Calculated properties

1. half-Heusler HfPtGe, uniaxial strain ε = +0.8% along [001]: AM05 computed smallest direct gap 1.295 eV
2. WSTe, sheet, bilayer, 0° twist, S atop Te: PET-OMat-S+D3(BJ) (machine-learned potential) binding energy of the two layers 0.408 J/m²
3. RuCu₂AlSi (space group Cmcm): r2SCAN meta-GGA volume 12.2 Å³ per atom
4. Hf3ZrS5Se3 (space group Pm), sheet, 2 layers: r2SCAN+D3(BJ) cleavage energy 0.35 J/m²
5. Re₈RuAl₂Si₃ (space group P4mm): r2SCAN meta-GGA density 15.11 g/cm³, energy above competing phases 5 meV/atom, cohesive energy 6.61 eV/atom, states at Fermi level 0.26 per eV per atom
6. antifluorite Mg₂Si, ε = +3% along [111], all other strain components zero: RPBE energy relative to the unstrained cell 6.318 meV/atom, uniaxial stress, positive in tension 2.960 GPa
7. BaZnSi (space group P6₃/mmc): DFT (PBE) formation energy -0.40 eV per atom
8. Li₄Sn (space group Imma): r2SCAN meta-GGA largest atomic moment 0.06 μB, magnetisation 0.04 T, size of the spin polarisation at Fermi level 6 %, lead of parallel spins over the best other order 13 meV per magnetic atom
9. Ba₅Tl₂In₃Pb (space group P6̄m2): r2SCAN meta-GGA energy above competing phases 34 meV/atom, states at Fermi level 0.33 per eV per atom
10. Cs₂Sn₂S₅ (space group P4̄3m): r2SCAN+rVV10 formation energy -0.88 eV per atom
11. RbAuS3 (space group C2/m): r2SCAN+rVV10 volume 28.6 Å³ per atom
12. Sr₄CoO₅ (space group Pmmn): r2SCAN meta-GGA density 5.14 g/cm³, cohesive energy 5.18 eV/atom